Simulation summary

| Compound | Space group | Functional | Result |
|---|---|---|---|
| Ti3Ru3C2N4 | P3m1, no. 156 | MACE-MPA-0 (machine-learned potential) | volume of the unit cell (Z = 1) 122.8 Å³ |
| CaCd2Sb2 | C2/m, no. 12 | r2SCAN | volume of the unit cell (Z = 2) 289.5 Å³ |
| lanthanum copper oxysulfide | P4/nmm, no. 129 | revPBE+D3 | volume of the unit cell (8 atoms) 129.4 Å³; volume per atom 16.17 Å³ |
| HfWO4 | Cmmm, no. 65 | PBEsol | volume of the unit cell 141.9 Å³; number of atoms in the cell 12 |
| PtSe | P42/m | PET-OMat-S (machine-learned potential) | volume of the unit cell 325.1 Å³; number of atoms in the cell 16; volume per atom 20.32 Å³ |
| Zn2Ni3TeO8 | R-3m, no. 166 | r²SCAN+U | volume of the unit cell (hexagonal axes, Z = 3) 459.1 Å³; volume per atom 10.93 Å³ |
| SrPb4Se2S3 | Immm, no. 71 | r2SCAN | volume of the unit cell (20 atoms) 561.7 Å³ |
| MgCaS2 | R-3m, no. 166 | PET-OMat-S (machine-learned potential) | volume of the unit cell (hexagonal axes) 245.7 Å³; number of formula units Z 3 |
| SnGeW2O10 | Pm | PBE | volume of the unit cell 254.1 Å³; number of atoms in the cell 14 |
| Ba2SnZr3O9 | P4/mmm, no. 123 | r2SCAN | volume of the unit cell 220.3 Å³; number of atoms in the cell 15 |
| Ba3Ir2O9 | R-3m, no. 166 | r2SCAN | volume of the unit cell (hexagonal axes) 587.2 Å³; number of atoms in the cell 42; volume per atom 13.98 Å³ |
| Ir3Zn | I4/mmm, no. 139 | PET-OMAD-S (machine-learned potential) | volume of the unit cell 110.4 Å³; number of atoms in the cell 8; volume per atom 13.80 Å³ |
| Ti4Bi2Sb5As | Amm2, no. 38 | BEEF-vdW | volume of the unit cell 532.2 Å³; number of formula units Z 2 |
| MgHg2ZnTe4 | R3m, no. 160 | PBEsol | volume of the unit cell (hexagonal axes, 48 atoms) 1566 Å³ |
| La4GeS3 | I4/mmm | r²SCAN+rVV10 | volume of the unit cell (Z = 2) 426.2 Å³; volume per atom 26.64 Å³ |
| Mg3BN3 | P4/mmm | vdW-DF3-opt1 | volume of the unit cell 74.55 Å³; number of atoms in the cell 7 |
| Ru | Im-3m | PBEsol | volume of the unit cell 27.60 Å³; number of atoms in the cell 2 |
| Hf4CoC2 | Cmcm, no. 63 | r2SCAN | volume of the unit cell 420.6 Å³; number of atoms in the cell 28 |
| La3LuNa4O4 | I4mm | optPBE-vdW | volume of the unit cell (Z = 2) 660.5 Å³ |
| magnesium metagermanate | C2/m, no. 12 | MACE-MPA-0 (machine-learned potential) | volume of the unit cell 220.9 Å³; number of formula units Z 4 |
| Cs4RuO4 | C2/m, no. 12 | MACE-MPA-0 (machine-learned potential) | volume of the unit cell 462.1 Å³; number of atoms in the cell 18 |
| HfMnPdRh | F-43m, no. 216 | PET-OMat-S (machine-learned potential) | volume of the unit cell 259.9 Å³; number of atoms in the cell 16 |
| HfAuAl | F-43m | PBEsol | volume of the unit cell 239.7 Å³; number of formula units Z 4 |
| rhombohedral BiFeO3 | R3c | r2SCAN | volume of the unit cell (hexagonal axes) 372.5 Å³; number of atoms in the cell 30 |
| LaRuCoB2 | I-4m2 | r²SCAN+rVV10 | volume of the unit cell 144.3 Å³; number of formula units Z 2; volume per atom 14.43 Å³ |
| Sn5Zn2Se3Te4 | Imm2, no. 44 | PBEsol | volume of the unit cell 748.5 Å³; number of formula units Z 2 |
| 1T-platinum disulphide | - | rev-vdW-DF2 | volume of the unit cell 54.39 Å³; number of formula units Z 1 |
| Zn2HfO4 | Cmmm, no. 65 | MACE-MPA-0 (machine-learned potential) | volume of the unit cell 171.6 Å³; number of atoms in the cell 14 |
| Zr6RuRhCu | I4cm, no. 108 | PBE | volume of the unit cell (36 atoms) 707.0 Å³ |
| Fe2P-type Pt2Ge | - | r2SCAN | volume of the unit cell (Z = 3) 139.4 Å³ |
| Li2MgCl4 | Pc, no. 7 | r2SCAN | volume of the unit cell (Z = 2) 337.1 Å³ |
| sodium thiochromite | P-3m1, no. 164 | LDA | volume of the unit cell (Z = 1) 67.32 Å³ |